Calculated properties

| Crystal | Method | Remark | Computed insulator gap [eV] |
|---|---|---|---|
| interface between a-Y0.7Hf0.3O1.65 and GaN | dielectric-dependent PBE0 | a learned potential made the glass | 5.893 |
| interface between a-Hf0.9Sr0.1O1.9 and 4H-SiC | dielectric-dependent PBE0 | a learned potential made the glass | 6.13 |